Q: What does r2SCAN+U give for Mg2Mo3O8 (P63mc)?
A: The BTE-calculated LTC along the a axis at 300 K using r2SCAN+U is 22.63 W/(m·K), the b-axis κ_L at 300 K from the phonon BTE with r2SCAN+U is 22.63 W/(m·K), the c-axis lattice thermal conductivity at 300 K from the Boltzmann transport equation with r2SCAN+U is 12.07 W/(m·K), the largest principal value of the r2SCAN+U BTE lattice thermal conductivity tensor at 300 K is 22.63 W/(m·K), the phonon mean free path at 50% cumulative lattice thermal conductivity at 300 K (BTE, r2SCAN+U) is 78.2 nm and the r2SCAN+U BTE mean phonon thermal conductivity at 300 K neglecting phonon-isotope scattering is 20.16 W/(m·K).